First-principles data

WMgN<sub>2</sub> (space group No. 194) by DFT-r2SCAN → unit cell volume (8 atoms) 77.64 Å³
InMg<sub>2</sub>B<sub>6</sub> (space group No. 65) by PET-OMAD-S (machine-learned potential) → unit-cell volume 181.2 Å³, number of atoms in the cell 18
Ni<sub>7</sub>Co (space group No. 225) by TM → volume of the conventional unit cell (32 atoms) 334.9 Å³
Bi1 Cs1 Li4 Rb1 Sb1 (space group Pmm2) by AM05 → conventional cell volume 252.0 Å³, number of formula units Z 1, volume per atom 31.50 Å³
Os<sub>2</sub>Se<sub>5</sub> (space group No. 12) by DFT-PBEsol → unit cell volume 319.5 Å³, number of atoms in the cell 14, volume per atom 22.82 Å³
WNbTa<sub>2</sub>O<sub>8</sub> (space group No. 2) by DFT-PBE → volume of the conventional unit cell 141.7 Å³, number of formula units Z 1
Ti3W (space group Immm) by EAM (force field) → volume of the conventional unit cell (Z = 2) 137.7 Å³, volume per atom 17.21 Å³
Al<sub>2</sub>K<sub>2</sub>Sb<sub>2</sub>O<sub>7</sub> (space group No. 164) by r2SCAN+rVV10 → conventional cell volume (13 atoms) 218.1 Å³
Pt<sub>9</sub>Mg<sub>2</sub>Y (space group No. 166) by DFT-r2SCAN → unit cell volume (hexagonal axes) 632.2 Å³, number of formula units Z 3
La6Pb3O2 (space group I4/mmm) by DFT (LDA) → volume of the unit cell 618.8 Å³, number of atoms in the cell 22
ReWO<sub>6</sub> (space group No. 123) by SevenNet-l3i5 (machine-learned potential) → conventional cell volume (Z = 1) 112.1 Å³
ZnRb<sub>2</sub>H<sub>4</sub> (space group No. 62) by DFT-r2SCAN → cell volume (Z = 4) 515.8 Å³, volume per atom 18.42 Å³
Ni2Ga2Si (space group P-3m1) by DFT-r2SCAN → unit cell volume (Z = 1) 65.05 Å³, volume per atom 13.01 Å³
ZnAs<sub>2</sub> (space group No. 164) by SCAN+rVV10 → cell volume V (Z = 1) 54.91 Å³, volume per atom 18.30 Å³
Zr<sub>2</sub>MgSc<sub>3</sub> (space group No. 123) by DFT-r2SCAN → cell volume (Z = 1) 142.7 Å³
Be<sub>4</sub>CsAs<sub>3</sub> (space group No. 166) by r2SCAN+rVV10 → volume of the conventional unit cell (hexagonal axes) 443.0 Å³, number of formula units Z 3
SnGeSi4 (space group I-4m2) by DFT-r2SCAN → unit cell volume 272.1 Å³, number of atoms in the cell 12
CuRuF<sub>6</sub> (space group No. 163) by SevenNet-0 (machine-learned potential) → volume of the unit cell 210.5 Å³, number of atoms in the cell 16
Pt<sub>2</sub>NiScLa<sub>2</sub>C<sub>4</sub> (space group No. 6) by DFT-r2SCAN → unit cell volume (80 atoms) 1306 Å³
HfGeO4 (space group I41/a) by PET-OMat-S (machine-learned potential) → volume of the conventional unit cell 253.1 Å³, number of atoms in the cell 24
Na4Fe4PAs3 (space group Pmm2) by DFT-PBEsol → cell volume 200.9 Å³, number of formula units Z 1
Pb2Au3Sb3O8 (space group R32) by SevenNet-0 (machine-learned potential) → cell volume (hexagonal axes) 784.4 Å³, number of atoms in the cell 48
Hg<sub>2</sub>GeF<sub>6</sub> (space group No. 160) by DFT-r2SCAN → cell volume (hexagonal axes) 535.1 Å³, number of formula units Z 3
Y2AgGa3 (space group Fmmm) by DFT-r2SCAN → unit cell volume 1001 Å³, number of formula units Z 8, volume per atom 20.85 Å³
AlZn<sub>2</sub>Y<sub>4</sub>Mg (space group No. 166) by r2SCAN+D3(BJ)-ATM → volume of the unit cell (hexagonal axes, 24 atoms) 570.7 Å³
tetragonal SrTiO3 (space group I4/mcm) by SevenNet-0 (machine-learned potential) → unit cell volume (20 atoms) 245.1 Å³
Mn4Au2CN (space group P-3m1) by DFT-r2SCAN → cell volume (8 atoms) 102.2 Å³
1T-TiSe<sub>2</sub> by r2SCAN+D3(BJ)-ATM → volume of the conventional unit cell 66.12 Å³, number of formula units Z 1
Cu<sub>2</sub>WTi<sub>5</sub> (space group No. 139) by DFT-PBEsol → unit cell volume 239.2 Å³, number of atoms in the cell 16
ScYTe<sub>2</sub> (space group No. 166) by DFT-PBEsol → conventional cell volume (hexagonal axes, Z = 3) 315.4 Å³
ZnCdCuLuTe<sub>4</sub> (space group No. 160) by r2SCAN+rVV10 → unit cell volume (hexagonal axes) 695.8 Å³, number of atoms in the cell 24, volume per atom 28.99 Å³
TaC (space group No. 189) by PET-OMAD-S (machine-learned potential) → cell volume (6 atoms) 71.85 Å³